Calculated properties

## CoSi/Si(001) interface, with segregated Te
r2SCAN meta-GGA results
interface energy: 1.61 J/m²

## bromellite (BeO), boron–vacancy defect pair (B_Be–V_Be)
HSE06 hybrid DFT results
net spin moment (charge +1): 2 μB
net spin moment (charge 0): 1 μB
net spin moment (charge -1): 0 μB
net spin moment (charge -3): 0 μB

## Cd4Mg3O8Zn (No. 25), neutral vacancy on the magnesium sublattice (V_Mg) (site 2 of 2), 32-atom cell, chemical potentials of the pure elements
N12 results
remark: doubtful: it includes the strain energy of another functional's geometry
formation energy: 7.12 eV

## CoSe2V6 (No. 189)
MACE-MPA-0 (machine-learned potential) results
remark: without LO-TO splitting
highest zone-center phonon: 253 cm-1

## Se3SnTl (No. 2)
r2SCAN+rVV10 results
mean Bader basin volume (Tl): 31.9 Å³
mean Bader basin volume (Sn): 18.6 Å³
mean Bader basin volume (Se): 31.8 Å³

## CdC6O4Cl2·3H2O (C2/c), (011) surface, ending in O (out of OH) over H (out of OH) and Cl
r2SCAN+rVV10 results
filled surface states above valence top: 0.79 eV
tensile surface stress averaged over directions: 0.1 N/m

## melt-quenched amorphous SiO2–Al2O3 (94.2 mol% SiO2, 5.8 mol% Al2O3)
r2SCAN+rVV10 results
remark: a learned potential made the glass; this method failed its lab check; its conductivities tend to be low
Allen-Feldman thermal conductivity (100 K): 0.462 W/(m K)
Allen-Feldman thermal conductivity (150 K): 0.648 W/(m K)
Allen-Feldman thermal conductivity (200 K): 0.779 W/(m K)
Allen-Feldman thermal conductivity (250 K): 0.874 W/(m K)
Allen-Feldman thermal conductivity (400 K): 1.04 W/(m K)
Allen-Feldman thermal conductivity (500 K): 1.11 W/(m K)

## CaSe(100) on top of LaOBr(001)
r2SCAN+rVV10 results
work of separation: 0.528 J/m²
shortest distance across: 2.94 Å
interface dipole: -0.353 eV

## Hf2S (P-3m1)
r2SCAN meta-GGA results
unscreened plasma energy of free electrons: 3.49 eV
least unscreened plasma energy over polarisations: 3.02 eV
lowest plasmon: 20.13 eV
sunlight absorbed by an opaque piece: 49 %
daylight through a 10 nm film: 22 %
width of hyperbolic range: 0.00 eV

## NSc3Te3 (No. 14)
HSE06 hybrid DFT results
calculated least direct gap: 1.29 eV
calculated band gap with spin-orbit coupling: 1.09 eV
calculated least direct gap with spin-orbit coupling: 1.11 eV

## IrLaPd (No. 74)
r2SCAN meta-GGA results
elastic constant (C11): 189 GPa
elastic constant (C12): 113 GPa
elastic constant (C13): 131 GPa
elastic constant (C22): 237 GPa
elastic constant (C23): 124 GPa
elastic constant (C33): 190 GPa

## Cu3Ti2Zr3 (No. 71)
r2SCAN meta-GGA results
mean Bader charge (Zr): 0.99 e
mean Bader charge (Ti): 0.55 e
mean Bader charge (Cu): -1.36 e

## C10H16BrCuN4Se2 (No. 15)
r2SCAN+rVV10 results
electrons per atom (filled shells, C 2p): 2.8
band centre from the valence band top (filled shells, C 2p): -6.44 eV
electrons per atom (filled shells, Se 4p): 4.4
band centre from the valence band top (filled shells, Se 4p): -2.39 eV
electrons per atom (filled shells, Br 4p): 5.7
band centre from the valence band top (filled shells, Br 4p): -2.14 eV

## GeNiZr half-Heusler
r2SCAN meta-GGA results
remark: signs depend on the cell's orientation
piezoelectric strain coefficient (d14): 5.6 pC/N

## Ba4Ir3O12Sc (No. 166)
r2SCAN meta-GGA results
shear modulus: 37.7 GPa
Young's modulus: 103 GPa
Poisson ratio: 0.37
density: 8.09 g/cm³
hydrostatic bulk modulus: 127 GPa

## FeMg6O8Zn (No. 123)
r2SCAN+U results
energy above hull: 21 meV/atom
density: 4.32 g/cm³

## AlO6Sc3 (No. 148)
r2SCAN + spin-orbit coupling results
r2SCAN gap with the coupling: 4.98 eV

## Sb2VZr5 (No. 140)
r2SCAN meta-GGA results
states at the Fermi level per eV per atom of its element (Zr 4d): 1.02
states at the Fermi level per eV per atom of its element (V 3d): 0.74
states at the Fermi level per eV per atom of its element (Sb 5s): 0.013
states at the Fermi level per eV per atom of its element (Sb 5p): 0.13

## Cu4NbPSe3 (No. 160)
r2SCAN meta-GGA results
shear modulus: 35 GPa
Young's modulus: 92 GPa

## C32H16I2N8Sn (No. 2)
r2SCAN+rVV10 shifted to the HSE06 gap results
calculated onset above band gap: 0.02 eV
onset of direct absorption at 10 per μm: 1.45 eV
direct absorption at 589 nm: 2.0 per μm
efficiency of an ideal solar cell 0.5 μm thick by direct absorption: 31.2 %

## Bi2Mg10Te7 (C2)
r2SCAN+rVV10 results
volume: 32.9 Å³/atom

## melt-quenched amorphous GeO2–Nb2O5–Bi2O3 (85.7 mol% GeO2, 10.3 mol% Nb2O5, 4 mol% Bi2O3)
r2SCAN+rVV10 results
remark: a learned potential made the glass; the cells have voids; this method failed its lab check; its conductivities tend to be low
Allen-Feldman thermal conductivity at 300 K: 0.521 W/(m K)
thermal diffusivity at 300 K: 0.283 mm²/s

## CdGaLiSe4Zn (No. 82), +2.25% equibiaxial strain in (110)
GLLB-SC results
electron effective mass: 0.17 m_e

## F2Mn2OS2Sr2 (No. 139)
SevenNet-l3i5 (machine-learned potential) results
lowest optical phonon at the zone centre (negative if imaginary): -77.21 cm⁻¹